Simulation summary

* GaAgTeS (space group Cc): derived from AMSET without the carriers' screening of phonons (r2SCAN's bands fitted to HSE06's, with spin-orbit coupling), and from the phonons' Boltzmann equation (r2SCAN+rVV10) peak dimensionless figure of merit for electron carriers at 300 K with the calculated phonon thermal conductivity κ_ph 0.119
* Te4S (space group C2), temperature: 300: derived from AMSET without the carriers' screening of phonons (r2SCAN's bands fitted to HSE06's, with spin-orbit coupling), and from the phonons' Boltzmann equation (r2SCAN+rVV10) peak dimensionless figure of merit for electron carriers at 300 K with the calculated phonon thermal conductivity κ_ph 0.36